Calculated properties

formula; symmetry; theory; states at Fermi level with spin-orbit coupling [per eV per atom]
TmPt₂Si; Pnma; DFT-r2SCAN; 0.33
Sn₃As₂Te₆; R3̄m; r2SCAN+rVV10; 0.03
Ti3BBi; P63/mmc; DFT-r2SCAN; 0.40
Y₂Au₅Zn₅; Pmmm; DFT-r2SCAN; 0.43
AcAgPb; P6₃mc; DFT-r2SCAN; 0.12
CoPtZnGa; F4̄3m; DFT-r2SCAN; 0.21
W₂MoMnB₄; Pmm2; DFT-r2SCAN; 0.31
Ti₆AlBi; Amm2; DFT-r2SCAN; 0.72
Fe₂CoRuSb₈; P2/m; DFT-r2SCAN; 0.13
L21 ErAu₂In; -; DFT-r2SCAN; 0.37
Y2IrGe2; P4/mbm; DFT-r2SCAN; 0.47
Y₂Ni₂Sn; Immm; DFT-r2SCAN; 0.67